1. TiNb₂WAl₁₂ (Cmm2, No. 35), neutral vacancy on the Al sublattice (next to 8 Al, 3 Nb and 1 W), supercell of 48 atoms: DFT-LDA N(E) within ~0.4 eV of EF 0.291 states/eV per atom
2. Hf6ZnAg5 (Cmm2): DFT-LDA N(E) within ~0.4 eV of EF 0.501 states/eV per atom
3. Sc3In2Ga (P4/mmm): DFT-LDA N(E) within ~0.4 eV of EF 0.869 states/eV per atom
4. LaY₃Po₄ (Pm3̄m, No. 221), Se on the Po site (next to 2 La and 4 Y), sublattice concentration 1/16: AM05 N(E) within ~0.4 eV of EF 0.678 states/eV per atom